Calculated properties

HSE run on BaAu2SnSeS3 (P1) finished: volume of the unit cell = 224.6 Å³, number of atoms in the cell = 8, volume per atom = 28.07 Å³
SOGGA run on HfCuNiAl (P63mc) finished: cell volume = 114.4 Å³, number of formula units Z = 2
r2SCAN+U run on quadruple perovskite BiCu3Cr4O12 (Im-3) finished: volume of the conventional unit cell (40 atoms) = 389.6 Å³, volume per atom = 9.740 Å³
r²SCAN run on Ne63Li (Fm-3m) finished: volume of the unit cell (256 atoms) = 4961 Å³
PET-OMat-S (machine-learned potential) run on Ti3V3Al2C4 (P3m1) finished: cell volume = 142.9 Å³, number of atoms in the cell = 12
r²SCAN run on Na2Tl4(CO3)3 (Cm) finished: unit cell volume (36 atoms) = 666.7 Å³
SevenNet-l3i5 (machine-learned potential) run on HfZrVNb2N5 (Imm2) finished: unit cell volume = 219.8 Å³, number of atoms in the cell = 20
r2SCAN+rVV10 run on InGa2Se4 (P-3m1) finished: volume of the conventional unit cell = 355.3 Å³, number of formula units Z = 2, volume per atom = 25.38 Å³